DFT results

PBEsol+DMFT gives a 2D sheet of Ni3GaTe2 (two monolayers stacked with a 180° twist, tellurium above nickel) an electronic heat capacity coefficient γ of 10.380 mJ/(mol K²).
PBEsol+DMFT gives TaV2N3 (R32) (at the lattice parameters of TaW2N3) an electronic heat capacity coefficient γ of 1.278 mJ/(mol K²).
PBEsol+DMFT predicts that Y4Co2Sn5 (C2/m) has an electronic heat capacity coefficient γ of 21.88 mJ/(mol K²).
PBEsol+DMFT gives ScNiGa (Imma) an electronic heat capacity coefficient γ of 4.599 mJ/(mol K²).
PBEsol+DMFT predicts that Pt2Ni3 (I4/mmm) has an electronic heat capacity coefficient γ of 48.860 mJ/(mol K²).
PBEsol+DMFT predicts that Ti2CoAl3 (Cmmm) has an electronic heat capacity coefficient γ of 19.662 mJ/(mol K²).
PBEsol+DMFT predicts that Co2Se3 (P21/m) has an electronic heat capacity coefficient γ of 8.580 mJ/(mol K²).
PBEsol+DMFT gives Hf4Fe4Au2Rh2AlIn3 (Fmm2) an electronic heat capacity coefficient γ of 130.24 mJ/(mol K²).
PBEsol+DMFT gives VMoNi12In2 (I4/mmm) an electronic heat capacity coefficient γ of 33.82 mJ/(mol K²).
PBEsol+DMFT predicts that Ta2WMoN4 (Amm2) has an electronic heat capacity coefficient γ of 8.576 mJ/(mol K²).
PBEsol+DMFT predicts that MgZrIrCo (F-43m) has an electronic heat capacity coefficient γ of 3.420 mJ/(mol K²).
PBEsol+DMFT predicts that Ti3Al (Pm-3n) (on the lattice of V3Al) has an electronic heat capacity coefficient γ of 14.776 mJ/(mol K²).